Crystal; Space group; Method; Remark; Result
Zn3Cr2O8; Cmce; r²SCAN+U; -; magnetic moment 2.00 μB per formula unit
Zr2Be2Pb intermetallic; Cmmm; r2SCAN; -; total spin moment 0.00 μB per formula unit
Re2SSeTe2; R3m; TASK; another spin order may be lower; magnetic moment per formula unit 1.97 μB
MnIr4CuGa2 intermetallic; P4/mmm; GAM; -; magnetic moment 0.00 μB/formula unit
Li8Mn2Pt3RuO16; P1; r²SCAN+U; the magnetic order is undecided; magnetic moment 8.00 μB/formula unit
Ba2YGaTe5 (barium yttrium gallium telluride); Cmc2_1; PBE; -; magnetic moment per formula unit 0.00 μB
Fe3Co10Pd intermetallic; P3m1; LDA; another spin order may be lower; magnetic moment 21.38 μB per formula unit
InTaO4 (indium tantalum oxide); I4_1md; r²SCANh; -; total magnetic moment per formula unit 0.00 μB
Mo2Ni3Ga2B2 (molybdenum nickel gallium boride); Cmmm; PBE; -; magnetic moment 0.00 μB/formula unit
LaAl3B4O12; R32; r²SCAN+U; -; total spin moment 0.00 μB per formula unit
MgNi3B (magnesium nickel boride); Pm-3m; r2SCAN; -; net magnetic moment 0.55 μB per formula unit
alpha-VNaO3; -; r²SCAN+U; -; magnetic moment 0.00 μB per formula unit
LaAl2Si2 (lanthanum aluminum silicide); P-3m1; r2SCAN; -; total magnetic moment 0.00 μB per formula unit
HfNb3Co8Ru4 intermetallic; Pm-3m; HSE06; another spin order may be lower; total spin moment 19.06 μB per formula unit
Ba2VNbO6 (barium vanadium niobium oxide); P4/mmm; MS2; another spin order may be lower; total spin moment 1.80 μB per formula unit
Ca2La3Ge3 (calcium lanthanum germanide); P6_3/mcm; r2SCAN; -; net moment 0.00 μB/formula unit
Ca2PbS3; Cmcm; r²SCAN+rVV10; -; net magnetic moment 0.00 μB per formula unit
CoNi intermetallic; P-6m2; LDA; -; magnetic moment 2.24 μB/formula unit
CaGeTe2; Pmn2_1; r²SCAN+rVV10; -; magnetic moment 0.00 μB per formula unit
Tl2Pb2Te3 (thallium lead telluride); R-3m; optB86b-vdW; -; total magnetic moment 0.00 μB/formula unit
YbAuZn; Pnma; r2SCAN; -; net magnetic moment 0.00 μB per formula unit
Nb3Si2 (niobium silicide); P4/mbm; r2SCAN; -; magnetic moment 0.00 μB per formula unit
NpSnF6 (neptunium tin fluoride); Fm-3m; r2SCAN; -; magnetic moment 0.00 μB per formula unit
Sr3Ca2O5 (strontium calcium oxide); C2/m; r2SCAN; -; magnetic moment per formula unit 0.00 μB
AgAl5S8 (silver aluminum sulfide); C2/m; r2SCAN; -; total magnetization per formula unit 0.00 μ_B
LaCuTc2O6 (lanthanum copper technetium oxide); P4_2/nmc; r²SCAN+U; -; total spin moment 0.00 μB per formula unit
Ca2NiAl4Si2 (calcium nickel aluminum silicide); I4/mmm; r2SCAN; -; net magnetic moment 0.00 μB per formula unit
Cr3TeBr7; P3m1; r²SCAN+U; the magnetic order is undecided; total magnetic moment per formula unit 0.00 μB
CaCu5-type LaNi5; P6/mmm; LDA; -; magnetic moment 0.00 μB per formula unit
CaCrO2; P2/c; PBE; -; magnetic moment 0.00 μB per formula unit
CuBe4Al intermetallic; P6_3mc; r2SCAN; -; magnetic moment 0.00 μB/formula unit
ScTi2SnN (scandium titanium tin nitride); P4/mmm; r2SCAN; -; total magnetic moment 0.00 μB/formula unit